Simulation summary

Calculations on K$_{3}$NaF$_{6}$ in C2/c with r²SCAN yield a minimum F–F interatomic distance of 1.98 Å, a closest Na–F contact distance of 2.15 Å and a closest K–F contact distance of 2.59 Å. With r2SCAN+rVV10, we obtain for RbLiNpBr$_{5}$ in C2/c a closest Li–Br contact distance of 2.49 Å, a closest Np–Br contact distance of 2.88 Å and a closest Rb–Br contact distance of 3.35 Å. With r2SCAN+rVV10, we obtain for NaTlTeBr$_{6}$ in P$\bar{3}$1c a closest Te–Br contact distance of 2.72 Å, a closest Na–Br contact distance of 2.93 Å and a closest Tl–Br contact distance of 3.23 Å. Calculations on AgMnSe$_{2}$ in R3m with r²SCAN yield a closest Ag–Se contact distance of 2.52 Å and a closest Mn–Se contact distance of 2.56 Å. Calculations on Hg$_{5}$Sb$_{2}$Br$_{5}$ in P$\bar{1}$ with r2SCAN+rVV10 yield a closest Sb–Br contact distance of 2.68 Å, a closest Hg–Sb contact distance of 2.69 Å, a closest Hg–Br contact distance of 2.71 Å and a minimum Hg–Hg interatomic distance of 2.80 Å. Calculations on FeNi in Cm with r²SCAN yield a closest Fe–Ni contact distance of 2.44 Å. Calculations on Sm$_{3}$Os in Pnma with r²SCAN yield a closest Sm–Os contact distance of 2.78 Å. With r²SCAN, we obtain for Fe$_{2}$Pt$_{9}$Ag in P4/mmm a closest Fe–Pt contact distance of 2.68 Å, a minimum Pt–Pt interatomic distance of 2.73 Å and a closest Pt–Ag contact distance of 2.77 Å.